DFT results

When RbGaAs (space group C2/m, no. 12) is calculated with r²SCAN + SOC, the spin splitting ΔE_VB is 0.00 meV, the valence-band linear Rashba/Dresselhaus spin-splitting coefficient is 0.00 eV Å, the conduction-band spin splitting is 0.00 meV and the linear spin-splitting coefficient of the conduction band is 0.00 eV Å.
We ran r²SCAN + SOC on C18H16O2 (space group P21/c) and found that its spin splitting ΔE_VB is 0.00 meV, its valence-band linear Rashba/Dresselhaus spin-splitting coefficient is 0.00 eV Å, its conduction-band spin splitting is 0.00 meV and its linear spin-splitting coefficient of the conduction band is 0.00 eV Å.
When α-magnesium dichloride is calculated with r²SCAN + SOC, the spin splitting ΔE_VB is 0.00 meV, the valence-band linear Rashba/Dresselhaus spin-splitting coefficient is 0.00 eV Å, the conduction-band spin splitting is 0.00 meV and the linear spin-splitting coefficient of the conduction band is 0.00 eV Å.
We ran r²SCAN + SOC on BaPbCd2F8 (space group I-4m2, no. 119) and found that its spin splitting ΔE_VB is 1 meV and its conduction-band spin splitting is 0.00 meV.
When YSbO2S (space group P21/m, no. 11) is calculated with r²SCAN + SOC, the spin splitting ΔE_VB is 0.00 meV, the valence-band linear Rashba/Dresselhaus spin-splitting coefficient is 0.00 eV Å, the conduction-band spin splitting is 0.00 meV and the linear spin-splitting coefficient of the conduction band is 0.00 eV Å.
We ran r²SCAN + SOC on calcium ferrite-type strontium scandate and found that its spin splitting ΔE_VB is 0.00 meV, its valence-band linear Rashba/Dresselhaus spin-splitting coefficient is 0.00 eV Å, its conduction-band spin splitting is 0.00 meV and its linear spin-splitting coefficient of the conduction band is 0.00 eV Å.
We ran r²SCAN + SOC on HgAsS2 (space group C2, no. 5) and found that its spin splitting ΔE_VB is 12 meV, its conduction-band spin splitting is 2 meV and its linear spin-splitting coefficient of the conduction band is 0.10 eV Å.
We ran r²SCAN + SOC on CsZnScF6 (space group Imma) and found that its spin splitting ΔE_VB is 0.00 meV, its valence-band linear Rashba/Dresselhaus spin-splitting coefficient is 0.00 eV Å, its conduction-band spin splitting is 0.00 meV and its linear spin-splitting coefficient of the conduction band is 0.00 eV Å.